Formula & Space group & Method & Reflectivity at 450 nm [%] & Reflectivity at 550 nm [%] & Reflectivity at 633 nm [%] & Reflectivity at 650 nm [%] \\
\hline
Sr$_{2}$PtIn$_{6}$ & P-3m1, #164 & DFT (r2SCAN) & 54 & 62 & 70 & 70 \\
Sr$_{2}$SnN$_{2}$ & Cmce, #64 & DFT (r2SCAN) & 29 & 24 & 21 & 20 \\
MoFe$_{5}$ & F-43m, #216 & DFT (r2SCAN) & 53 & 59 & 62 & 62 \\
LaZn$_{2}$Al$_{2}$ & P4/nmm, #129 & DFT (r2SCAN) & 57 & 58 & 58 & 58 \\
ordered Hf$_{1.5}$Zr$_{0.5}$N & P-3m1, #164 & DFT (r2SCAN) & 42 & 46 & 44 & 44 \\
Ti$_{5}$Al & P-62m, #189 & DFT (r2SCAN) & 57 & 56 & 59 & 59 \\
Ta5Se2 & I4/mmm & r²SCAN+rVV10 & 39 & 51 & 52 & 53 \\
Sr$_{2}$IrPd$_{3}$Sn$_{4}$ & P-4m2, #115 & DFT (r2SCAN) & 47 & 58 & 66 & 67 \\